DFT results

Task: estimate the HSE06 result for RuCuZn2 (Fm-3m).
Answer: N(E) within ~0.2 eV of EF 0.207 states/eV per atom, average electron speed at the Fermi level 8.420 10⁵ m/s, Voigt–Reuss–Hill shear modulus 62.56 GPa, Young's modulus (Voigt–Reuss–Hill average) 165.7 GPa, elastic stiffness constant C11 197.7 GPa and elastic stiffness constant C12 136.9 GPa

Task: estimate the HSE06 result for magnesium indium telluride (Mg2In2Te5) (P-3m1).
Answer: calculated single-layer band gap 1.40 eV

Q: What does r²SCAN give for intermetallic La2Mg3Ag9 (C222)?
A: The r2SCAN-calculated adsorption energy E_ads for H2O is -0.84 eV, the r2SCAN-calculated adsorption energy E_ads for NH3 is -0.93 eV and the H2O adsorption energy minus NH3 adsorption energy with the r2SCAN meta-GGA functional is 0.096 eV.

Q: What does r²SCAN give for ZrSiAs (P4/nmm)?
A: The occupied As 4p band centre relative to EF is -2.55 eV.

Task: estimate the r2SCAN+rVV10 result for NH4CdCl3 (Pnma).
Answer: electron effective mass me* along the b direction 0.37 mₑ, electron effective mass along the c axis 0.45 mₑ and me* along a 0.46 mₑ

Task: estimate the r2SCAN + SOC result for electron transport in SrH4P2O6 (P-1).
Answer: largest ratio of power factor to scattering time at 300 K 16 ×10¹⁰ W/(m K² s), largest ratio of power factor to scattering time at 600 K 25 ×10¹⁰ W/(m K² s) and largest ratio of power factor to scattering time at 900 K 26 ×10¹⁰ W/(m K² s)

Task: estimate the r²SCAN result for hexagonal Laves phase ScOs2.
Answer: heat of formation -0.4 eV atom⁻¹

Task: estimate the r²SCAN result for Lu2OsPd (P4/mmm).
Answer: magnitude of e²qQ/h at the Pd site 106 MHz and position of the highest-frequency peak in the palladium NQR spectrum 31.9 MHz

Q: What does HSE06 give for SrRu2GeAs (I4mm) (+2% biaxial strain in the (001) plane)?
A: The calculated band gap is 0.0 eV.

Task: estimate the r²SCAN result for intermetallic CrFe4Al3 (P4/mmm).
Answer: Cr 3d PDOS per atom integrated over occupied states 5.3, occupied Cr 3d band centre relative to EF -2.12 eV, Fe 3d PDOS per atom integrated over occupied states 6.9, occupied Fe 3d band centre relative to EF -2.51 eV, Al 3p PDOS per atom integrated over occupied states 2.4 and occupied Al 3p band centre relative to EF -4.03 eV

Q: What does HSE06 + SOC give for holes in Hf2Ni2GaSb (I-42d)?
A: The 900 K Seebeck coefficient when doped to 1e+18 carriers per cubic centimeter is -106 μV/K, the 900 K Seebeck coefficient when doped to 1e+19 carriers per cubic centimeter is 134 μV/K, the 900 K Seebeck coefficient when doped to 1e+20 carriers per cubic centimeter is 323 μV/K and the 900 K Seebeck coefficient when doped to 1e+21 carriers per cubic centimeter is 149 μV/K.

Task: estimate the r²SCAN result for intermetallic YPt4Zn (F-43m).
Answer: calculated band gap 0.0 eV

Q: What does r²SCAN give for sodium manganese neptunium nitride (Na4MnNp3N8) (P-1)?
A: The heat of formation is -0.9 eV atom⁻¹.

Task: estimate the EAM (force field) result for intermetallic Pt3Ag5 (P4/mmm).
Answer: lowest zone-centre optic mode frequency (negative when imaginary) 34.55 cm-1

Q: What does r²SCAN give for intermetallic PtCu2Zn5 (I4/mmm)?
A: The bare conduction-electron plasma energy Ep is 7.76 eV, the smallest principal value of unscreened ħω_p is 7.15 eV, the lowest plasmon energy ħω_pl is 14.13 eV, the −ε′/ε″ (633 nm) is 1.2, the absorptance averaged over the solar spectrum in the opaque limit is 23 % and the daylight transmittance of a 10 nm film is 35 %.

Task: estimate the r²SCAN result for ordered TiPdAgIn0.5Al0.5 (P-4m2).
Answer: magnitude of e²qQ/h at the Al site 2.59 MHz and position of the highest-frequency peak in the aluminum NQR spectrum 0.775 MHz

Task: estimate the r2SCAN with HSE06 band edges result for a nitrogen antisite on the gallium site in ordered In0.25Ga0.75N (Cm) (site 2a at 0.5 0 0.5, in equilibrium with the phases into which the crystal would decompose) (remark: further charges may be stable).
Answer: defect formation energy with EF halfway between the VBM and CBM 5.91 eV

Task: estimate the r²SCAN result for CuScTeO6 (P42nm).
Answer: bulk modulus K 181 GPa

Q: What does r2SCAN+rVV10 give for Ir (111) deposited on TiO2 (101) (anatase structure)?
A: The interfacial separation is 2.03 Å.

Task: estimate the r2SCAN+rVV10 result for P63/mmc Cr2AlC(0001) on I41/amd TiO2(101) (remark: this method failed a lab check: work of separation).
Answer: interface separation energy 2.35 J m-2

Task: estimate the r²SCAN result for Cu2Al6O5(BO3)4 (Cm) (at 600 K).
Answer: median MFP of heat-carrying phonons 1.8 nm, median vg (heat carriers) 3.7 km s⁻¹ and median heat-carrier lifetime 0.70 ps

Q: What does DD-RSH-CAM give for barium tin tungsten oxide (BaSnWO6) (P312)?
A: The calculated band gap is 5.4 eV.

Q: What does r²SCAN give for TlCaIO6 (P-31c)?
A: The heat of formation is -1.2 eV atom⁻¹.

Task: estimate the HSE06 + SOC result for hole carriers in BaSi6ON8 (Imm2).
Answer: 300 K Seebeck coefficient when doped to 1e+18 carriers per cubic centimeter 684 μV/K, 300 K Seebeck coefficient when doped to 1e+19 carriers per cubic centimeter 487 μV/K, 300 K Seebeck coefficient when doped to 1e+20 carriers per cubic centimeter 301 μV/K and 300 K Seebeck coefficient when doped to 1e+21 carriers per cubic centimeter 159 μV/K